r2SCAN run on orthorhombic LiBa2Al(CN2)4 in P2_12_12_1, orthorhombic finished: electron mass (along a) = 1.3 m_e, electron mass (along b) = 1.9 m_e, electron mass (along c) = 11 m_e
r2SCAN+rVV10 run on triclinic C26H26Br2N4O2 in P-1, triclinic finished: electron mass (along a) = 0.83 m_e, electron mass (at 5° from b) = 15 m_e
r2SCAN+rVV10 run on orthorhombic Mg2MnSe3 in Imm2, orthorhombic finished: electron mass (along a) = 0.55 m_e, electron mass (along c) = 0.56 m_e, electron mass (along b) = 0.64 m_e
r2SCAN run on monoclinic TmCuW2O8 in P2/c, monoclinic finished: electron mass (along b) = 2.3 m_e, electron mass (at 2° from [10−1]) = 2.7 m_e, electron mass (at 21° from the normal to the bc plane) = 7.6 m_e